[MACE-MPA-0 (machine-learned potential)] RuIr₃O₈ in R3̄, rhombohedral: cell volume V (hexagonal axes, Z = 3) = 365.2 Å³
[r²SCAN] MnCo₃ in Pmmn, orthorhombic: unit-cell volume = 93.12 Å³, number of atoms in the cell = 8, volume per atom = 11.64 Å³
[r²SCAN] TmCuO₂ in P6₃/mmc, hexagonal: unit cell volume = 116.2 Å³, number of formula units Z = 2
[r²SCAN+D3(BJ)-ATM] Be₂SeTe in P4̄m2, tetragonal: unit cell volume = 78.33 Å³, number of formula units Z = 1, volume per atom = 19.58 Å³
[rVV10] GaAlSeS in P3m1: cell volume V = 95.68 Å³, number of formula units Z = 1
[r²SCAN] CaInGaSn in Pmmm, orthorhombic: volume of the conventional unit cell = 96.92 Å³, number of atoms in the cell = 4, volume per atom = 24.23 Å³
[r²SCAN+rVV10] KAl₂GeAs in P2₁/c, monoclinic: unit cell volume = 480.2 Å³, number of formula units Z = 4, volume per atom = 24.01 Å³
[r²SCAN] Pd₄Pt₃Cu₂ in C2/m, monoclinic: volume of the conventional unit cell (18 atoms) = 257.8 Å³
[PET-OMat-S (machine-learned potential)] Sn6Ge5Si in Cm: volume of the conventional unit cell = 712.9 Å³, number of formula units Z = 2, volume per atom = 29.71 Å³
[r²SCAN+D3(BJ)] LaLiZn₂Al in Imm2, orthorhombic: conventional cell volume (Z = 2) = 198.0 Å³
[HSE] wurtzite ZnO in P63mc: unit cell volume = 47.77 Å³, number of formula units Z = 2
[GGA-PBE] Sr₂RuZrO₆ in P4/mmm, tetragonal: conventional cell volume (10 atoms) = 135.5 Å³
[PET-OMAD-S (machine-learned potential)] Co₃RuAl₄ in Im3̄m, cubic: unit-cell volume (Z = 2) = 188.5 Å³
[r²SCAN] SrNiC in C2/m: unit cell volume (Z = 38) = 2047 Å³
[r²SCAN] WMo₃N₂ in Imm2, orthorhombic: cell volume = 145.6 Å³, number of formula units Z = 2
[PET-OMat-S (machine-learned potential)] CdScPdNi in F-43m: volume of the conventional unit cell = 265.7 Å³, number of atoms in the cell = 16, volume per atom = 16.61 Å³
[HISS] TiWSi₂O₈ in Imm2, orthorhombic: unit cell volume = 221.3 Å³, number of atoms in the cell = 24, volume per atom = 9.219 Å³
[GGA-PBE] potassium tetrafluoroaurate (KAuF₄) in I4/mcm, tetragonal: volume of the unit cell = 447.1 Å³, number of formula units Z = 4
[SevenNet-0 (machine-learned potential)] CaV4O8 in R-3m: volume of the conventional unit cell (hexagonal axes, 39 atoms) = 514.7 Å³
[TM] Rb₂AcYTeS₃ in Pm, monoclinic: unit-cell volume (8 atoms) = 255.5 Å³
[SevenNet-l3i5 (machine-learned potential)] NbW₃Ni₄Ge₄ in Pm, monoclinic: volume of the unit cell (Z = 1) = 167.1 Å³
[r²SCAN+D3(BJ)] Ta4TeSe7 in P3m1: unit cell volume = 273.3 Å³, number of formula units Z = 1, volume per atom = 22.78 Å³
[GGA-PBEsol] SrCa₃Ag₈ in Cm, monoclinic: unit cell volume = 548.3 Å³, number of formula units Z = 2, volume per atom = 22.84 Å³
[PBE+U] weberite-type Na₂CuCrF₇ in Imma, orthorhombic: cell volume = 577.3 Å³, number of formula units Z = 4
[r²SCAN] Si₅As₂ in C2/m, monoclinic: conventional cell volume (Z = 4) = 622.2 Å³
[r²SCAN] Y2Zn2Sn in P4/mbm: unit-cell volume (10 atoms) = 225.4 Å³, volume per atom = 22.54 Å³
[HSE] Li5CuSe3 in P3m1: volume of the unit cell = 155.5 Å³, number of formula units Z = 1, volume per atom = 17.28 Å³
[r²SCAN] In₄P₂AsSb in I4̄2m, tetragonal: conventional cell volume (16 atoms) = 457.8 Å³
[HSE] In₂AlP₃ in Cmc2₁, orthorhombic: cell volume V (24 atoms) = 570.5 Å³
[LDA] SiGe₇ in R3, rhombohedral: volume of the conventional unit cell (hexagonal axes) = 490.5 Å³, number of formula units Z = 3, volume per atom = 20.44 Å³
[r²SCAN] Ra₂SiO₄ in C2/m, monoclinic: conventional cell volume = 490.3 Å³, number of atoms in the cell = 28
[MACE-MPA-0 (machine-learned potential)] GaGePb in R3̄m, rhombohedral: unit-cell volume (hexagonal axes) = 522.5 Å³, number of formula units Z = 6